Calculated properties

Compound	Space group	Functional	Result
SnGe3O8	Immm	DFT-r2SCAN	band edge's slope at 300 K (valence edge at a fixed lattice) 0.21 meV/K; band edge's zero point shift (valence edge at a fixed lattice) 227 meV; band edge's shift at 300 K (valence edge at a fixed lattice) 254 meV
cubic ordered ZnTe₀.₂₅Se₀.₇₅	P4̄3m	DFT-r2SCAN	band edge's slope at 300 K (conduction edge at a fixed lattice) -0.16 meV/K; band edge's zero point shift (conduction edge at a fixed lattice) -23 meV; band edge's shift at 300 K (conduction edge at a fixed lattice) -61 meV